Simulation summary

* CoPtGe in F-43m: r2SCAN meta-GGA mass density 12.29 g/cm^3, mean distance to the closest neighbouring atom 2.429 Å, a-axis lattice constant 5.610 Å, average distance from the Co site to its 4 nearest neighbors 2.429 Å
* Nb₂Co₇ in Fmmm: r2SCAN meta-GGA mass density 9.03 g/cm^3